First-principles data

Crystal	Space group	Method	Result
Pt3S2Se4	P-3m1	r2SCAN+D3(BJ)	volume of the unit cell (Z = 1) 182.2 Å³
ordered CoMnTe0.5Se1.5	P-3m1	r2SCAN+rVV10	volume of the unit cell (16 atoms) 294.1 Å³
Pb5STe4	I4/mmm	PET-OMat-S (machine-learned potential)	volume of the unit cell 677.0 Å³; number of formula units Z 2
Li2TaTe2	P-4m2	DFT (PBE)	volume of the unit cell (Z = 1) 125.5 Å³; volume per atom 25.10 Å³
BiCl4Li	C2/m	PBE+D3(BJ)	volume of the unit cell (Z = 2) 307.0 Å³
ZnS	P3m1	r2SCAN+SOC	volume of the unit cell (16 atoms) 313.2 Å³
ordered Li0.5K0.5Br	P4/mmm	PET-MAD-S 1.6 (machine-learned potential)	volume of the unit cell (12 atoms) 317.7 Å³
Br8HfTh	I-4m2	CAM-B3LYP+SOC	volume of the unit cell 623.1 Å³; number of atoms in the cell 20
BeCd3Te4	P-43m	r2SCAN+rVV10	volume of the unit cell 249.8 Å³; number of atoms in the cell 8; volume per atom 31.23 Å³
Co6Sc2Zn11	Cm	DFT (PBEsol)	volume of the unit cell (Z = 2) 511.1 Å³
Hf3N2Si2Zr	Pm	PET-MAD-S 1.6 (machine-learned potential)	volume of the unit cell 119.2 Å³; number of formula units Z 1
N4NaTaW	C2221	DFT (r2SCAN)	volume of the unit cell 497.0 Å³; number of formula units Z 4; volume per atom 17.75 Å³
Hg2SnSiAs4	Aem2	DFT (PBEsol)	volume of the unit cell 839.4 Å³; number of formula units Z 4; volume per atom 26.23 Å³
As6Re4S3	R3m	DFT (PBEsol)	volume of the unit cell (hexagonal axes, 39 atoms) 720.3 Å³; volume per atom 18.47 Å³
Bi2Se2Te	Cm	SevenNet-0+D3(BJ) (machine-learned potential)	volume of the unit cell 604.0 Å³; number of formula units Z 4
ordered W0.5Mo0.5Si2	P2	LAK	volume of the unit cell (18 atoms) 242.1 Å³
Al2GaHf	P4/mmm	DFT (r2SCAN)	volume of the unit cell 66.53 Å³; number of formula units Z 1; volume per atom 16.63 Å³
Li2Cl3	R-3c	PET-OMAD-S (machine-learned potential)	volume of the unit cell (hexagonal axes) 553.8 Å³; number of atoms in the cell 30
Se4SiZr	P21/c	r2SCAN+rVV10	volume of the unit cell (Z = 8) 1248 Å³
CaCrMgNaO12Si4	C2	r2SCAN+U	volume of the unit cell (40 atoms) 429.6 Å³
Ba3Mo2O18P4	P-1	r2SCAN+U	volume of the unit cell 786.2 Å³; number of formula units Z 2; volume per atom 14.56 Å³
NpCl3	P63/m	r2SCAN+rVV10	volume of the unit cell (8 atoms) 201.9 Å³; volume per atom 25.24 Å³
AlCTaZr	P63mc	DFT (PBEsol)	volume of the unit cell (Z = 2) 123.0 Å³; volume per atom 15.37 Å³
PbAg2GeO4	I222	DFT (r2SCAN)	volume of the unit cell 237.4 Å³; number of formula units Z 2
CMo2NTi2	Imm2	PET-MAD-S 1.6 (machine-learned potential)	volume of the unit cell (Z = 2) 149.0 Å³
BaMgAu2Cd	C2	DFT (r2SCAN)	volume of the unit cell (Z = 6) 764.2 Å³
Ag2PdSn	Pm	DFT (PBEsol)	volume of the unit cell 137.6 Å³; number of formula units Z 2
C16 NiZr2	I4/mcm	DFT (LDA)	volume of the unit cell (12 atoms) 206.5 Å³; volume per atom 17.21 Å³
AlRhTi	P63/mmc	DFT (r2SCAN)	volume of the unit cell (6 atoms) 87.85 Å³
iron(III) oxide-hydroxide	I4/m	r2SCAN+U	volume of the unit cell 335.4 Å³; number of formula units Z 8
Au2CO3	P21/m	rev-vdW-DF2	volume of the unit cell (Z = 2) 162.1 Å³
Be35PdSe36	Cm	DFT (r2SCAN)	volume of the unit cell 2602 Å³; number of atoms in the cell 144; volume per atom 18.07 Å³